First-principles data

With DFT-r2SCAN, we obtain for Zr3Au4Al2 (space group C2/m) a spin polarization at the Fermi level of 5 %.